Computed values

crystal & symmetry & system & functional & cutoff frequency for 50% of the phonon heat transport in 100 nm grains [cm-1] & cutoff frequency for 90% of the phonon heat transport in 100 nm grains [cm-1] \\
\hline
Ti3O & P312 & at 600 K & r2SCAN meta-GGA & 121 & 229 \\
Co(SO$_{4}$)F & P$\bar{1}$, No. 2 & 300 K & r²SCAN+U & 81 & 273 \\
CrZrO$_{4}$ & P2/c, No. 13 & 600 K & r²SCAN+U & 122 & 405 \\
InGeO3 & P-31m & at 600 K & r2SCAN meta-GGA & 73 & 182 \\